With r2SCAN + SOC, we obtain for hole carriers in barium germanide (Ba2Ge) (Pnma, orthorhombic) (remark: The undoped crystal's own electrons and holes change the coefficient by 10 μV/K or more up to 10¹⁸ per cm³ at 300 K, up to 10¹⁹ at 600 K and up to 10²⁰ at 900 K, and the second set's often at heavier doping and lower temperature too. Those values, of which some even have their sign reversed, hang on the gap, and on giving electrons and holes the same relaxation time. r2SCAN usually makes a gap too narrow. HSE06 gives these bands a gap of 0.33 eV) a thermoelectric power at 900 K and a carrier density of 1e+20 cm⁻³ of 216 μV/K and a thermoelectric power at 900 K and a carrier density of 1e+21 cm⁻³ of 136 μV/K. With r2SCAN + SOC, we obtain for n-type conduction in MgHg2Se2S (Cmc21, orthorhombic) (remark: The undoped crystal's own electrons and holes change the coefficient by 10 μV/K or more up to 10¹⁸ per cm³ at 900 K, and the second set's often at heavier doping and lower temperature too. Those values hang on the gap, and on giving electrons and holes the same relaxation time. r2SCAN usually makes a gap too narrow. HSE06 gives these bands a gap of 1.21 eV) a thermoelectric power at 900 K and a carrier density of 1e+18 cm⁻³ of -353 μV/K, a thermoelectric power at 900 K and a carrier density of 1e+19 cm⁻³ of -184 μV/K and a thermoelectric power at 900 K and a carrier density of 1e+20 cm⁻³ of -67 μV/K. Calculations on holes in Cs2RbBiF6 (Fm-3m) with HSE06 + SOC yield a thermoelectric power at 900 K and a carrier density of 1e+18 cm⁻³ of 766 μV/K, a thermoelectric power at 900 K and a carrier density of 1e+19 cm⁻³ of 568 μV/K, a thermoelectric power at 900 K and a carrier density of 1e+20 cm⁻³ of 369 μV/K and a thermoelectric power at 900 K and a carrier density of 1e+21 cm⁻³ of 165 μV/K. Calculations on n-type conduction in zinc gallium oxide (Zn2Ga2O5) (R3m, rhombohedral) with r2SCAN + SOC yield a thermoelectric power at 900 K and a carrier density of 1e+18 cm⁻³ of -454 μV/K, a thermoelectric power at 900 K and a carrier density of 1e+19 cm⁻³ of -260 μV/K and a thermoelectric power at 900 K and a carrier density of 1e+20 cm⁻³ of -100 μV/K. With r2SCAN + SOC, we obtain for hole carriers in silver aluminum fluoride (Ag2AlF5) (Immm, orthorhombic) (remark: The holes are so heavy that they may hop rather than move in bands, which the calculation assumes) a thermoelectric power at 900 K and a carrier density of 1e+18 cm⁻³ of 882 μV/K, a thermoelectric power at 900 K and a carrier density of 1e+19 cm⁻³ of 684 μV/K, a thermoelectric power at 900 K and a carrier density of 1e+20 cm⁻³ of 486 μV/K and a thermoelectric power at 900 K and a carrier density of 1e+21 cm⁻³ of 289 μV/K. With HSE06 + SOC, we obtain for n-type conduction in thallium vanadium oxide (TlVO3) (Pbcm, orthorhombic) a thermoelectric power at 900 K and a carrier density of 1e+18 cm⁻³ of -826 μV/K, a thermoelectric power at 900 K and a carrier density of 1e+19 cm⁻³ of -628 μV/K, a thermoelectric power at 900 K and a carrier density of 1e+20 cm⁻³ of -430 μV/K and a thermoelectric power at 900 K and a carrier density of 1e+21 cm⁻³ of -232 μV/K. With r2SCAN + SOC, we obtain for hole carriers in FeAsP (P21/c, monoclinic) (remark: The undoped crystal's own electrons and holes change the coefficient by 10 μV/K or more up to 10¹⁹ per cm³ at 600 K and up to 10²⁰ at 900 K, and the second set's often at heavier doping and lower temperature too. Those values, of which some even have their sign reversed, hang on the gap, and on giving electrons and holes the same relaxation time. r2SCAN usually makes a gap too narrow) a thermoelectric power at 900 K and a carrier density of 1e+18 cm⁻³ of -158 μV/K, a thermoelectric power at 900 K and a carrier density of 1e+19 cm⁻³ of -109 μV/K, a thermoelectric power at 900 K and a carrier density of 1e+20 cm⁻³ of 273 μV/K and a thermoelectric power at 900 K and a carrier density of 1e+21 cm⁻³ of 266 μV/K. Calculations on n-type conduction in BaTi4(PO4)6 (R-3, rhombohedral) with r2SCAN + SOC (remark: The electrons are so heavy that they may hop rather than move in bands, which the calculation assumes) yield a thermoelectric power at 900 K and a carrier density of 1e+18 cm⁻³ of -876 μV/K, a thermoelectric power at 900 K and a carrier density of 1e+19 cm⁻³ of -678 μV/K, a thermoelectric power at 900 K and a carrier density of 1e+20 cm⁻³ of -480 μV/K and a thermoelectric power at 900 K and a carrier density of 1e+21 cm⁻³ of -282 μV/K. Calculations on electrons in BaWO4 (P21/c) with HSE06 + SOC (remark: The electrons are so heavy that they may hop rather than move in bands, which the calculation assumes) yield a thermoelectric power at 900 K and a carrier density of 1e+18 cm⁻³ of -754 μV/K, a thermoelectric power at 900 K and a carrier density of 1e+19 cm⁻³ of -556 μV/K, a thermoelectric power at 900 K and a carrier density of 1e+20 cm⁻³ of -357 μV/K and a thermoelectric power at 900 K and a carrier density of 1e+21 cm⁻³ of -157 μV/K. Calculations on n-type conduction in calcium bismuth selenide (CaBi2Se4) (R-3m, rhombohedral) with r2SCAN + SOC (remark: The undoped crystal's own electrons and holes change the coefficient by 10 μV/K or more up to 10¹⁸ per cm³ at 600 K and up to 10¹⁹ at 900 K, and the second set's often at heavier doping and lower temperature too. Those values hang on the gap, and on giving electrons and holes the same relaxation time. r2SCAN usually makes a gap too narrow. HSE06 gives these bands a gap of 0.58 eV) yield a thermoelectric power at 900 K and a carrier density of 1e+18 cm⁻³ of -175 μV/K, a thermoelectric power at 900 K and a carrier density of 1e+19 cm⁻³ of -255 μV/K and a thermoelectric power at 900 K and a carrier density of 1e+20 cm⁻³ of -133 μV/K. Calculations on electrons in Ag2GeS3 (Cc) with HSE06 + SOC yield a thermoelectric power at 900 K and a carrier density of 1e+18 cm⁻³ of -437 μV/K, a thermoelectric power at 900 K and a carrier density of 1e+19 cm⁻³ of -246 μV/K and a thermoelectric power at 900 K and a carrier density of 1e+20 cm⁻³ of -97 μV/K. Calculations on hole carriers in yttrium tungsten nitride (YWN3) (C2/c, monoclinic) with r2SCAN + SOC yield a thermoelectric power at 900 K and a carrier density of 1e+18 cm⁻³ of 742 μV/K, a thermoelectric power at 900 K and a carrier density of 1e+19 cm⁻³ of 544 μV/K, a thermoelectric power at 900 K and a carrier density of 1e+20 cm⁻³ of 349 μV/K and a thermoelectric power at 900 K and a carrier density of 1e+21 cm⁻³ of 181 μV/K. With r2SCAN + SOC, we obtain for electrons in Sr3CaO4 (Pm-3m) a thermoelectric power at 900 K and a carrier density of 1e+18 cm⁻³ of -666 μV/K, a thermoelectric power at 900 K and a carrier density of 1e+19 cm⁻³ of -468 μV/K, a thermoelectric power at 900 K and a carrier density of 1e+20 cm⁻³ of -273 μV/K and a thermoelectric power at 900 K and a carrier density of 1e+21 cm⁻³ of -105 μV/K.